Calculated properties

Eu2Bi2Te2S3 [P-3m1] by r2SCAN+rVV10 → volume of the unit cell (9 atoms) 261.6 Å³
BaSnCl6 [P63/m] by r2SCAN+rVV10 → volume of the unit cell 471.0 Å³, number of atoms in the cell 16